B<sub>8</sub>Hg<sub>4</sub>Sc<sub>2</sub>Zr<sub>3</sub> [P-3m1] / DFT (r2SCAN) / unit cell volume 234.3 Å³ / number of formula units Z 1 / volume per atom 13.78 Å³
AlFeMn<sub>2</sub> [Pmmm] / DFT (r2SCAN) / unit cell volume 53.12 Å³ / number of formula units Z 1
Ba<sub>2</sub>O<sub>6</sub>SnZr [Fm-3m] / rigid-ion Morse (force field) / unit cell volume 575.8 Å³ / number of atoms in the cell 40 / volume per atom 14.40 Å³
CGe<sub>2</sub>Si<sub>7</sub> [R3m] / PET-OMat-S (machine-learned potential) / unit cell volume (hexagonal axes, Z = 3) 567.4 Å³ / volume per atom 18.91 Å³
W2Mo2S3Se5 [P3m1] / GFN1-xTB (tight binding) / volume of the conventional unit cell 222.7 Å³ / number of formula units Z 1
Cu<sub>8</sub>Ti [I4/mmm] / DFT (PBEsol) / cell volume 213.9 Å³ / number of formula units Z 2
Al<sub>12</sub>GeMg<sub>16</sub> [R3m] / DFT (r2SCAN) / conventional cell volume (hexagonal axes, 87 atoms) 1707 Å³ / volume per atom 19.62 Å³
HfS<sub>2</sub>Se<sub>2</sub>Ti [Pm] / r2SCAN+D3(BJ) / unit cell volume 133.2 Å³ / number of atoms in the cell 6